## CdBe2Se2S (Cc)
PET-OMAD-S (machine-learned potential) results
conventional cell volume: 454.1 Å³
number of atoms in the cell: 24